Simulation summary

We ran r²SCAN+rVV10 on La2Hf2O7 (110) grown on Sb2TeSe2 (0001) and found that its ideal work of separation (W_sep) is 0.27 J/m^2 and its shortest interatomic distance across the interface is 3.16 angstrom. When bcc W (110) grown on Zr (0001), fit 4 is calculated with r²SCAN+rVV10, the ideal work of separation (W_sep) is 4.95 J/m^2, the shortest interatomic distance across the interface is 2.79 angstrom and the Φ(W) − Φ(Zr) is 0.624 eV. When YPd3 (100) grown on Au (100), fit 2 is calculated with r²SCAN+rVV10, the ideal work of separation (W_sep) is 3.50 J/m^2, the shortest interatomic distance across the interface is 2.92 angstrom and the Φ(YPd3) − Φ(Au) is -1.58 eV. When CaO2H2 (0001) grown on cubic GaN (110) is calculated with r²SCAN+rVV10, the ideal work of separation (W_sep) is 1.12 J/m^2, the shortest interatomic distance across the interface is 1.59 angstrom and the dipole-induced potential shift at the interface is -3.40 eV. When P63/m Nb3Se4(10-10) on Pm-3m TbZn(110) is calculated with r²SCAN+rVV10, the ideal work of separation (W_sep) is 2.04 J/m^2, the shortest interatomic distance across the interface is 2.84 angstrom and the Φ(Nb3Se4) − Φ(TbZn) is 1.28 eV. We ran r²SCAN+rVV10 on P21 HfZrO4(001) [ferroelectric hafnia (100)] on Fm-3m BaSe(100) and found that its ideal work of separation (W_sep) is 0.88 J/m^2, its shortest interatomic distance across the interface is 2.59 angstrom and its dipole-induced potential shift at the interface is 1.82 eV. We ran r²SCAN+rVV10 on Pt2Si (100) grown on AlNbO4 (001) (remark: this method failed a lab check: work of separation) and found that its ideal work of separation (W_sep) is 0.631 J/m^2. We ran r²SCAN+rVV10 on Pm-3m RuAl(110) on P63/mmc Ti(0001) and found that its ideal work of separation (W_sep) is 5.24 J/m^2, its shortest interatomic distance across the interface is 2.32 angstrom and its Φ(RuAl) − Φ(Ti) is 0.14 eV. We ran r²SCAN+rVV10 on Ba4As2O (001) grown on NdOCl (001) and found that its ideal work of separation (W_sep) is 0.26 J/m^2, its shortest interatomic distance across the interface is 3.29 angstrom and its dipole-induced potential shift at the interface is -0.34 eV. We ran r²SCAN+rVV10 on CaCN2 (11-20) grown on SnSe2 (0001) and found that its ideal work of separation (W_sep) is 0.37 J/m^2, its shortest interatomic distance across the interface is 2.99 angstrom and its dipole-induced potential shift at the interface is -0.88 eV. When R-3m PtCoO2(01-12) on P-3m1 HfTe2(0001) is calculated with r²SCAN+rVV10, the ideal work of separation (W_sep) is 0.56 J/m^2, the shortest interatomic distance across the interface is 2.76 angstrom and the Φ(PtCoO2) − Φ(HfTe2) is 0.09 eV. We ran r²SCAN+rVV10 on C2/c Pd5B2(11-1) on Pm-3m BaSnO3(110) (remark: this method failed a lab check: work of separation) and found that its ideal work of separation (W_sep) is 1.99 J/m^2.